Computed values

r2SCAN+rVV10 gives TiGeSe3 [Pnma] a C44 of 11.9 GPa, a C55 of 15.4 GPa and a C66 of 27.3 GPa.
r2SCAN+rVV10 predicts that Ba4PdPt [C2/m] has a C11 of 18.9 GPa, a C12 of 6.0 GPa, a C13 of 13.1 GPa, a C22 of 33.9 GPa, a C23 of 12.2 GPa and a C33 of 22.8 GPa.
r2SCAN+U and HSE06 gives Ba3Fe2Ge4O14 [C2] a C44 of 50.1 GPa, a C55 of 47.8 GPa, a C66 of 30.6 GPa, a C15 of 6.5 GPa, a C25 of -20.9 GPa and a C35 of 2.9 GPa.
r2SCAN gives Ca4Ag2AuZn [R-3m] a C11 of 63.9 GPa, a C12 of 33.4 GPa, a C13 of 32.2 GPa, a C33 of 66.5 GPa, a C44 of 14.9 GPa and a C14 of -0.9 GPa.
r2SCAN predicts that Pd2Pt2P [Ccc2] has a C11 of 278 GPa, a C12 of 165 GPa, a C13 of 183 GPa, a C22 of 255 GPa, a C23 of 142 GPa and a C33 of 246 GPa.
r2SCAN+U gives Sr5Fe4MoO15 [C2/m] a C44 of 63.0 GPa, a C55 of 93.2 GPa, a C66 of 95.9 GPa, a C15 of 12.7 GPa, a C25 of -7.2 GPa and a C35 of -4.7 GPa.
r2SCAN+rVV10 predicts that C18H33N3O5 [P1] has a C45 of 0.1 GPa, a C46 of -0.4 GPa and a C56 of 0.9 GPa.
r2SCAN+rVV10 gives C16H10S2 [P-1] a C44 of 5.1 GPa, a C55 of 10.0 GPa, a C66 of 2.8 GPa, a C14 of -0.9 GPa, a C15 of 2.8 GPa and a C16 of 0.1 GPa.
r2SCAN predicts that Al3O3(PO4) [R3m] has a C11 of 310 GPa, a C12 of 119 GPa, a C13 of 123 GPa, a C33 of 347 GPa, a C44 of 93.3 GPa and a C14 of -10.1 GPa.
r2SCAN gives YRuSi2 [P21/m] a C44 of 74.6 GPa, a C55 of 54.3 GPa, a C66 of 79.8 GPa, a C15 of -10.7 GPa, a C25 of 19.8 GPa and a C35 of -17.9 GPa.
r2SCAN predicts that ErMo2SbO9 [C2/c] has a C11 of 139 GPa, a C12 of 44.5 GPa, a C13 of 31.6 GPa, a C22 of 83.7 GPa, a C23 of 36.8 GPa and a C33 of 75.5 GPa.
r2SCAN gives Mg2RuZn6 [C2/m] (remark: elastically unstable) a C44 of 1.1 GPa, a C55 of 45.2 GPa, a C66 of 37.2 GPa, a C15 of 1.6 GPa, a C25 of -0.8 GPa and a C35 of 17.2 GPa.
r2SCAN gives Ca4Cu2Al3 [C2/m] a C44 of 28.7 GPa, a C55 of 20.8 GPa, a C66 of 36.2 GPa, a C15 of -3.3 GPa, a C25 of -4.2 GPa and a C35 of 2.8 GPa.
r2SCAN gives TaNbFe2 [Fm-3m] a C11 of 301 GPa, a C12 of 139 GPa and a C44 of 66.6 GPa.
r2SCAN gives Sr2BN2I [P2_1/m] a C44 of 11.1 GPa, a C55 of 16.0 GPa, a C66 of 16.4 GPa, a C15 of 4.6 GPa, a C25 of 4.4 GPa and a C35 of 3.0 GPa.
r2SCAN gives La2Pd4SnGe3 [P-4m2] a C11 of 161 GPa, a C12 of 66.6 GPa, a C13 of 102 GPa, a C33 of 145 GPa, a C44 of 45.0 GPa and a C66 of 27.9 GPa.
r2SCAN+rVV10 predicts that HfTe4Cl6 [P-1] has a C45 of -1.5 GPa, a C46 of 0.3 GPa and a C56 of -0.8 GPa.
r2SCAN predicts that V3Cr5 [P4/mmm] has a C12 of 46.7 GPa, a C13 of 36.9 GPa, a C33 of 268 GPa, a C44 of 64.4 GPa and a C66 of 68.5 GPa.
r2SCAN gives Sr2CuZrS5 [Cmc2_1] a C44 of 18.6 GPa, a C55 of 37.2 GPa and a C66 of 30.7 GPa.
r2SCAN+U gives CsVF4 [P2/c] a C11 of 94.3 GPa, a C12 of 23.2 GPa, a C13 of -3.7 GPa, a C22 of 72.2 GPa, a C23 of 26.0 GPa and a C33 of 98.3 GPa.
r2SCAN gives BaYGe4N7 [P63mc] a C11 of 280 GPa, a C12 of 98.0 GPa, a C13 of 90.0 GPa, a C33 of 299 GPa and a C44 of 88.9 GPa.
r2SCAN predicts that MnNiPtZn [I-4m2] has a C11 of 227 GPa, a C12 of 134 GPa, a C13 of 151 GPa, a C33 of 230 GPa, a C44 of 102 GPa and a C66 of 95.6 GPa.
r2SCAN+rVV10 gives Tl3NbSe4 [I-43m] a C11 of 51.1 GPa, a C12 of 13.4 GPa and a C44 of 3.6 GPa.
r2SCAN predicts that LaPdGa2 [Cmmm] has a C11 of 160 GPa, a C12 of 59.6 GPa, a C13 of 51.7 GPa, a C22 of 186 GPa, a C23 of 55.3 GPa and a C33 of 141 GPa.